At the CHGNet 0.3.0 (machine-learned potential) level, SnGe4 [R3m] (at 3 GPa) (remark: doubtful: it relaxed to a cell whose proportions differ from the given one's by over 8%) shows a lowest zone-center optical phonon frequency (negative if imaginary) of -25.85 cm-1.
At the r2SCAN meta-GGA level, BrClSr [R-3m] (ε_biax = -1% in the (11-20) plane) shows a lowest zone-center optical phonon frequency (negative if imaginary) of 60.50 cm-1, an average ε∞ of 2.946 and a zero-frequency electronic refractive index (directional average) of 1.716.
At the DFT-LDA level, InPd [Pm-3m] (+0.8% strain applied along the [110] axis) shows a lowest zone-center optical phonon frequency (negative if imaginary) of 145.4 cm-1.
According to PET-OMAD-S+D3(BJ) (machine-learned potential), MgHgZn2O4 [Pmm2] has a lowest zone-center optical phonon frequency (negative if imaginary) of 28.55 cm-1, a mean κ_lat (T = 300 K) of 3.804 W/(m·K) and an average κL at 300 K (isotopically pure) of 3.935 W/(m·K).
At the DFT-LDA level, CaAu2AgZn2 [P-3m1] shows a lowest zone-center optical phonon frequency (negative if imaginary) of 67.73 cm-1.
At the DFT (PBEsol) level, Hg2Cd3S4Se [R3m] shows a lowest zone-center optical phonon frequency (negative if imaginary) of 20.69 cm-1.
At the PET-OMat-S (machine-learned potential) level, Zr2PdAl3 [R-3m] (+3% uniaxial strain along [1-100], other dimensions held) shows a lowest zone-center optical phonon frequency (negative if imaginary) of 109.9 cm-1.
According to DFT (PBEsol), B2Ga2InP5 [Cm] has a lowest zone-center optical phonon frequency (negative if imaginary) of 61.22 cm-1.
At the DFT (PBEsol) level, Ta5Zn [P-62m] shows a lowest zone-center optical phonon frequency (negative if imaginary) of -55.27 cm-1.
According to r2SCAN meta-GGA, Cs3Na3P2 [R-3m] has a lowest zone-center optical phonon frequency (negative if imaginary) of 22.40 cm-1.
At the r2SCAN meta-GGA level, Ag2Ba2S5Sc2Se [Cm] shows a lowest zone-center optical phonon frequency (negative if imaginary) of 12.69 cm-1.
According to Stillinger-Weber (force field), Hg4S3Se3Zn2 [P3m1] has a lowest zone-center optical phonon frequency (negative if imaginary) of 27.02 cm-1.
At the MACE-MPA-0 (machine-learned potential) level, C6HfSi2Ti3 [P3m1] shows a lowest zone-center optical phonon frequency (negative if imaginary) of 48.55 cm-1.
According to DFT (PBEsol), IrMoTiZr [F-43m] has a lowest zone-center optical phonon frequency (negative if imaginary) of 162.3 cm-1, an electron-phonon coupling strength λ of 0.664 and an electronic mean free path at T = 300 K of 4.581 nm.
According to r2SCAN meta-GGA, Br6CaIn2Pb [R3] has a lowest zone-center optical phonon frequency (negative if imaginary) of 31.62 cm-1, an average ε∞ of 3.989, a zero-frequency electronic refractive index (directional average) of 1.997 and a double refraction (ne − no) of -0.041.
According to DFT (PBEsol), As2Cr [P-6m2] has a lowest zone-center optical phonon frequency (negative if imaginary) of 169.3 cm-1.
According to r2SCAN meta-GGA, AgAl3Eu [I4mm] has a lowest zone-center optical phonon frequency (negative if imaginary) of 87.17 cm-1.
At the PET-OMat-S (machine-learned potential) level, VCo3Al2 [P4/mmm] shows a lowest zone-center optical phonon frequency (negative if imaginary) of 150.1 cm-1.
At the r2SCAN meta-GGA level, ReTa5 [P4/mmm] shows a lowest zone-center optical phonon frequency (negative if imaginary) of 77.78 cm-1.
At the PET-OMAD-S (machine-learned potential) level, AuBr3Rb4 [Cmmm] (same cell size and shape as Cs4AuBr3) shows a lowest zone-center optical phonon frequency (negative if imaginary) of 29.26 cm-1.
At the PET-MAD-S 1.6 (machine-learned potential) level, AlGa2PSe3 [Cm] shows a lowest zone-center optical phonon frequency (negative if imaginary) of 54.71 cm-1.
According to PET-OMat-S (machine-learned potential), AsBeGeP [I212121] has a lowest zone-center optical phonon frequency (negative if imaginary) of 112.6 cm-1, a mean κ_lat (T = 300 K) of 37.04 W/(m·K) and an average κL at 300 K (isotopically pure) of 40.76 W/(m·K).
At the DFT-LDA level, O4ScTa [I-4m2] (-1.5% strain applied along the [001] axis) shows a lowest zone-center optical phonon frequency (negative if imaginary) of 110.6 cm-1.
At the r2SCAN meta-GGA level, AgFPbTe [P4/nmm] (external pressure of 6 GPa) shows a lowest zone-center optical phonon frequency (negative if imaginary) of 47.94 cm-1, an average ε∞ of 10.24 and a zero-frequency electronic refractive index (directional average) of 3.201.